First-principles data

When Cu2FeSnS4 (I-42m) is calculated with r2SCAN, the paramagnetic Curie–Weiss temperature is -108 K.
When InMn2Na3S6 (P-1) is calculated with r2SCAN, the paramagnetic Curie–Weiss temperature is -137 K.
We ran r2SCAN+U on Mn2MgSb4O12 (P1) and found that its paramagnetic Curie–Weiss temperature is -7.0 K.
We ran r2SCAN+U+rVV10 on VBiTlCl6 (P-31c) and found that its paramagnetic Curie–Weiss temperature is -2.1 K.
When CoLiP2O7 (P21) is calculated with r2SCAN+U, the paramagnetic Curie–Weiss temperature is -77 K.
We ran r2SCAN on AuCo2Nb2 (P4/mbm) and found that its paramagnetic Curie–Weiss temperature is -85 K.
We ran r2SCAN on V2Ti2Li3O8 (C2/m) and found that its paramagnetic Curie–Weiss temperature is -196 K.
When AgVF5 (C2/c) is calculated with r2SCAN+U, the paramagnetic Curie–Weiss temperature is -2.1 K.